{"formula": "orthorhombic SrCaMgPAs", "sg": "Cmc2₁", "xc": "DFT-LDA", "cell volume V [Å³]": 489.5, "number of atoms in the cell": 20, "volume per atom [Å³]": 24.48}
{"formula": "monoclinic barium calcium tungsten oxide", "sg": "C2/m", "xc": "r²SCAN-L", "unit cell volume [Å³]": 297.8, "number of atoms in the cell": 20}
{"formula": "orthorhombic CdZnSSe", "sg": "Pmm2", "xc": "GGA-PBE", "conventional cell volume [Å³]": 98.89, "number of formula units Z": 1, "volume per atom [Å³]": 24.72}
{"formula": "triclinic C₆H₁₀Cu₄I₄N₈S₂", "sg": "P1̄", "xc": "r²SCAN+rVV10", "volume of the conventional unit cell [Å³]": 487.9, "number of formula units Z": 1, "volume per atom [Å³]": 14.35}
{"formula": "monoclinic CH₃NH₃SnCl₃", "sg": "Pm", "xc": "r²SCAN+rVV10", "unit cell volume [Å³]": 178.1, "number of formula units Z": 1}
{"formula": "tetragonal Zn₄Se₂STe", "sg": "I4̄2m", "xc": "MACE-MPA-0+D3(BJ) (machine-learned potential)", "unit cell volume (16 atoms) [Å³]": 371.1, "volume per atom [Å³]": 23.19}
{"formula": "MgMnTeO6", "sg": "P312", "xc": "HSE", "unit cell volume [Å³]": 96.66, "number of formula units Z": 1, "volume per atom [Å³]": 10.74}
{"formula": "ZrMoSi4C6", "sg": "Pmm2", "xc": "MACE-MPA-0 (machine-learned potential)", "unit cell volume (12 atoms) [Å³]": 140.2}
{"formula": "tetragonal WNi₆Al", "sg": "P4/mmm", "xc": "r²SCAN", "unit cell volume [Å³]": 90.32, "number of formula units Z": 1}
{"formula": "cubic ScLaCuGa", "sg": "F4̄3m", "xc": "PET-MAD-S 1.6 (machine-learned potential)", "cell volume V [Å³]": 350.5, "number of atoms in the cell": 16}
{"formula": "monoclinic LiSiF₅", "sg": "C2/c", "xc": "r²SCAN+rVV10", "unit cell volume (Z = 4) [Å³]": 290.4}
{"formula": "K2PtCl6-type rubidium hexachlorotitanate(IV)", "xc": "PET-OMAD-S (machine-learned potential)", "unit cell volume [Å³]": 971.5, "number of atoms in the cell": 36, "volume per atom [Å³]": 26.99}
{"formula": "rhombohedral Sn₃Ge₅O₁₂", "sg": "R3̄", "xc": "r²SCAN", "unit cell volume (hexagonal axes) [Å³]": 1807, "number of formula units Z": 6}
{"formula": "cubic ZrTiW₄", "sg": "F4̄3m", "xc": "r²SCAN", "unit-cell volume [Å³]": 428.6, "number of atoms in the cell": 24, "volume per atom [Å³]": 17.86}
{"formula": "orthorhombic Zr₂N", "sg": "Pnnm", "xc": "MS-PBEl", "conventional cell volume (6 atoms) [Å³]": 96.97}
{"formula": "Ba4Fe", "sg": "Pm-3m", "xc": "MACE-MPA-0 (machine-learned potential)", "cell volume V (Z = 1) [Å³]": 259.8}
{"formula": "Ba3Bi2P4", "sg": "C2/c", "xc": "PET-OMAD-S+D3(BJ) (machine-learned potential)", "volume of the unit cell (36 atoms) [Å³]": 1075}
{"formula": "tetragonal NiAu", "sg": "P4/mmm", "xc": "GGA-PBE", "unit cell volume [Å³]": 28.73, "number of atoms in the cell": 2}
{"formula": "orthorhombic LaCoGa₂", "sg": "Cmcm", "xc": "PET-OMat-S (machine-learned potential)", "volume of the conventional unit cell (16 atoms) [Å³]": 317.6}
{"formula": "tetragonal TaNbO", "sg": "P4mm", "xc": "rVV10", "unit cell volume (6 atoms) [Å³]": 83.43}
{"formula": "monoclinic Na₂(OH)₂·H₂O", "sg": "Cm", "xc": "r²SCAN+D3", "unit cell volume (Z = 2) [Å³]": 152.8}
{"formula": "cubic TlBiTiSnO₆", "sg": "F4̄3m", "xc": "r²SCAN", "unit cell volume [Å³]": 512.0, "number of formula units Z": 4}
{"formula": "AlB2-type scandium diboride", "xc": "GGA-PBEsol", "volume of the conventional unit cell (Z = 1) [Å³]": 29.49}
{"formula": "monoclinic Au₂In₂S₃Te", "sg": "C2", "xc": "AM05", "unit-cell volume [Å³]": 407.8, "number of formula units Z": 2}